Al₄TeSeS₂ (space group R3m, rhombohedral) | rev-vdW-DF2 | unit-cell volume (hexagonal axes): 597.1 Å³ | number of formula units Z: 3
Fe6GaGe (space group P4/mmm) | MACE-MPA-0 (machine-learned potential) | unit cell volume (Z = 1): 97.87 Å³
Pd5Pt3 (space group R-3m) | r²SCAN | unit-cell volume (hexagonal axes, 24 atoms): 361.2 Å³
titanium niobium nitride Ti₄NbN₅ (space group I4/m, tetragonal) | r²SCAN | unit cell volume (20 atoms): 195.0 Å³
GaPoBr (space group P2₁/c, monoclinic) | r²SCAN+rVV10 | unit cell volume: 392.2 Å³ | number of atoms in the cell: 12 | volume per atom: 32.68 Å³
tungsten phosphide W₅P₄ (space group I4/m, tetragonal) | PET-OMAD-S (machine-learned potential) | unit cell volume (18 atoms): 278.1 Å³
Cs7In7Al2S16 (space group P1) | r²SCAN+rVV10 | unit cell volume: 965.4 Å³ | number of formula units Z: 1
Pb₂CdHgSn₄Se₈ (space group P2/m, monoclinic) | GGA-PBEsol | unit cell volume: 414.8 Å³ | number of atoms in the cell: 16
ZnHgIn2F10 (space group P-1) | SevenNet-0 (machine-learned potential) | volume of the unit cell: 220.4 Å³ | number of formula units Z: 1
YAu₂Tl intermetallic (space group Fm3̄m, cubic) | r²SCAN | conventional cell volume: 349.1 Å³ | number of atoms in the cell: 16 | volume per atom: 21.82 Å³
MgSnCu4 (space group F-43m) | r²SCAN | volume of the unit cell (24 atoms): 341.5 Å³
hafnium titanium nitride Hf₃TiN₄ (space group Pm3̄m, cubic) | r²SCAN | cell volume: 88.69 Å³ | number of formula units Z: 1